First-principles data

Task: estimate the HSE06 hybrid DFT result for Be2 Cd1 S1 Se3 Te2 Zn3 [P1].
Answer: calculated energy gap 2.4 eV

Q: What does r2SCAN+rVV10 give for Mn1 Te4 Ti1 [P2/m]?
A: The plasma frequency is 3.05 eV, the Fermi velocity vF (rms) is 4.80 ×10⁵ m/s, the ρλ is 27.1 ×10⁻¹⁶ Ω m², the minimum plasma frequency is 2.03 eV, the maximum plasma frequency is 3.51 eV and the ρ × λ (best axis) is 20.8 ×10⁻¹⁶ Ω m².

Task: estimate the r2SCAN with HSE06 band edges result for a N self-interstitial in Hf2 N2 O1 [P1] (remark: further charges may be stable).
Answer: 0–0 transition energy for electron capture starting from charge state 0 1.62 eV and reorganization energy for electron capture by the q = 0 defect 1.03 eV

Q: What does r2SCAN meta-GGA give for Co2 Pd1 [Pnma]?
A: The ρλ product along the least favorable axis is 13.1 ×10⁻¹⁶ Ω m² and the degree of spin polarization of the current is 79 %.

Task: estimate the r2SCAN meta-GGA result for Ba1 O4 Tb2 [Pnma].
Answer: rms vibrational amplitude of barium along a single axis at T = 298 K 0.080 Å, rms vibrational amplitude of terbium along a single axis at T = 298 K 0.066 Å and rms vibrational amplitude of oxygen along a single axis at T = 298 K 0.082 Å

Task: estimate the r2SCAN+rVV10 result for Cl4 Os1 [Cmmm] (remark: elastically unstable).
Answer: second-order elastic constant C11 33.0 GPa, second-order elastic constant C12 12.7 GPa, second-order elastic constant C13 8.4 GPa, second-order elastic constant C22 21.3 GPa, second-order elastic constant C23 13.4 GPa and second-order elastic constant C33 112 GPa

Q: What does r2SCAN+rVV10 give for KLiAl2Cl8 [R-3]?
A: The formation energy relative to the convex hull is 6 meV/atom, the E_coh is 3.73 eV per atom and the mass per unit volume is 2.17 g/cm3.

Task: estimate the DFT (PBEsol) result for a neutral O vacancy (next to 1 Ru) in Y6RuO12 [R-3] (38-atom cell).
Answer: near-Fermi-level density of states (DOS, window half-width ≈ 0.4 eV) 0.062 states/eV per atom, spin polarization near the Fermi level 7.97 %, net spin magnetisation per cell 6 μ_B and maximum spin magnetic moment on a single atom 1.707 μ_B

Q: What does PET-MAD-S 1.6 (machine-learned potential) give for Al9 Nb1 Ti2 [Fmmm]?
A: The S-wave velocity of the polycrystalline material is 4.909 km/s and the θD^el is 642.5 K.

Task: estimate the r2SCAN+rVV10 result for Au3 O2 Rb5 [Pbam].
Answer: electron effective mass mn* (density of states) 1.7 m0, electron effective density of states (Nc) at 300 K 5.7e+19 per cm³, spacing of the two lowest CBs 0.00 eV, hole effective mass 4.2 m0, mdh* 10 m0 and valence-band effective DOS at 300 K 8.4e+20 per cm³

Q: What does r2SCAN+rVV10 give for Ru(0001) on rock salt-structured LiCl(001)?
A: The interface distance d_int is 2.75 Å.

Q: What does r2SCAN meta-GGA give for Y2ZrO5 [Cmcm]?
A: The G is 50 GPa and the modulus of elasticity in tension is 136 GPa.

Q: What does HSE06 + spin-orbit coupling give for O3 Tl4 [P2_1/m]?
A: The electrical conductivity per relaxation time σ/τ of the undoped material at 600 K is 6.1e-05 ×10¹⁸ per Ω m s and the electrical conductivity per relaxation time σ/τ of the undoped material at 900 K is 0.0058 ×10¹⁸ per Ω m s.

Q: What does r2SCAN+rVV10 give for 1L GeSe contacted by Cu(110) (remark: the sheet didn't stay whole)?
A: The Wad (unrelaxed) is 1.90 J m⁻², the vertical distance between the monolayer and the surface is 2.01 Å and the work function Φ of the contact is 4.50 eV.

Task: estimate the r2SCAN+rVV10 result for a (1 0 3)-oriented surface of Ac1 La1 O2 Te1 [I4mm].
Answer: surface energy per unit area 0.8 J m⁻²

Q: What does r2SCAN meta-GGA give for Ag1 Cu1 Pt1 [P3m1]?
A: The zz component of the Cu electric-field-gradient tensor in its principal axis system is -2.11 ×10²¹ V/m², the electric field gradient asymmetry η at the copper nucleus is 0.00, the modulus of the copper nuclear quadrupole coupling e²Qq/h is 11.2 MHz, the highest zero-field quadrupole resonance frequency of the Cu nuclei is 5.60 MHz, the zz component of the Ag electric-field-gradient tensor in its principal axis system is -2.43 ×10²¹ V/m² and the electric field gradient asymmetry η at the silver nucleus is 0.00.